{"formula": "Y3NiIn3Sn2", "sg": "P-62m, No. 189", "xc": "r2SCAN", "rigidity modulus [GPa]": 38.7, "tensile modulus [GPa]": 98.2, "Poisson's ratio (μ)": 0.27, "ρ_calc [g/cm^3]": 7.03, "K [GPa]": 71.0, "universal anisotropy factor AU": 0.37}
{"formula": "NdB3O6", "sg": "C2/c, No. 15", "case": "Zr_Nd, optimal growth conditions for forming the defect", "xc": "r2SCAN with HSE06 band edges", "E_form (EF at midgap) [eV]": 1.31}
{"formula": "Cu2SiTe3", "sg": "Cc, No. 9", "xc": "GLLB-SC", "computed bandgap energy [eV]": 0.91}
{"formula": "Y2MoO6", "sg": "I41/acd, No. 142", "case": "V_Y^0, μ_Y at the Y-rich limit", "xc": "r2SCAN", "formation energy without structural relaxation [eV]": 15.42, "change in net magnetic moment [μ_B]": 1}